Hf2ZrS6 (P-3m1)
functional: PBE+D3(BJ)
cell volume V (9 atoms): 194.5 Å³

Mg5Zn2Se3Te4 (R3m)
functional: r²SCAN
cell volume V (hexagonal axes, Z = 3): 1218 Å³

chalcopyrite copper indium ditelluride
functional: HSE06
cell volume V: 489.3 Å³
number of atoms in the cell: 16
volume per atom: 30.58 Å³

Cu2SiTe4 (I-42m)
functional: SOGGA
cell volume V (Z = 2): 360.1 Å³
volume per atom: 25.72 Å³